We ran vdW-DF2 on PbSrBr4 (#12) and found that its unit cell volume is 468.0 Å³ and its number of atoms in the cell is 12.

We ran r²SCAN+rVV10 on FeNiCuS4 (#74) and found that its unit cell volume is 426.2 Å³, its number of atoms in the cell is 28 and its volume per atom is 15.22 Å³.

When Mo3Ru (P2/m) is calculated with r²SCAN, the unit cell volume is 60.58 Å³ and the number of atoms in the cell is 4.

We ran r²SCAN on IrW3B3 (#63) and found that its unit cell volume (Z = 4) is 309.4 Å³ and its volume per atom is 11.05 Å³.

We ran HSE on Be2Ge2PBi3 (#5) and found that its unit cell volume is 396.5 Å³ and its number of formula units Z is 2.

When AlSc2N3 (#139) is calculated with revTPSS, the unit cell volume (Z = 2) is 127.4 Å³ and the volume per atom is 10.62 Å³.

We ran SevenNet-l3i5 (machine-learned potential) on BaMg2S3 (Immm) and found that its unit cell volume is 280.9 Å³ and its number of atoms in the cell is 12.

We ran SCAN+rVV10 on In3KSb2Te2 (#115) and found that its unit cell volume is 310.9 Å³ and its number of atoms in the cell is 8.

We ran PET-OMat-S (machine-learned potential) on WMo3N4 (P3m1) and found that its unit cell volume is 94.58 Å³ and its number of formula units Z is 1.

We ran r²SCAN on GaAuZr (#12) and found that its unit cell volume is 219.4 Å³ and its number of formula units Z is 4.

We ran r²SCAN+U on CrMnO4 (#74) and found that its unit cell volume is 268.8 Å³ and its number of formula units Z is 4.

When Sr3As2P (#189) is calculated with r²SCAN, the unit cell volume is 361.3 Å³ and the number of formula units Z is 2.

When GaIn2Al2As2Sb3 (#6) is calculated with GGA-PBEsol, the unit cell volume is 572.3 Å³, the number of formula units Z is 2 and the volume per atom is 28.62 Å³.

We ran MACE-MPA-0 (machine-learned potential) on GaCuSe2 (#156) and found that its unit cell volume is 91.54 Å³, its number of formula units Z is 1 and its volume per atom is 22.89 Å³.

We ran GGA-PBEsol on VTi3N4 (#221) and found that its unit cell volume is 72.96 Å³ and its number of atoms in the cell is 8.

We ran PET-OMat-S+D3(BJ) (machine-learned potential) on AlS (#186) and found that its unit cell volume is 341.0 Å³, its number of formula units Z is 8 and its volume per atom is 21.31 Å³.